Computed values

tetragonal ZnHg2Cd2Te5 (space group I-4m2), (100) facet, 4.5 Å slab by DFT-r2SCAN → surface electron affinity (EA) 3.54 eV
RaO, (11-20)-cut slab, approximately 12 Å thick, with Ba on the outermost Ra sites by HSEsol+SOC → electron affinity (EA) 0.56 eV
tetragonal SnHg2SiP4 (space group I-4), (001) facet, terminated by a half-occupied layer of P, with HgSn beneath, from the bulk band edges by DFT-r2SCAN → surface electron affinity (EA) 4.45 eV
orthorhombic Rb2VO8P2 (space group P2_12_12_1), (110) facet, O-terminated, with RbO beneath, from the bulk band edges by DFT-HSE06 → surface electron affinity (EA) 2.01 eV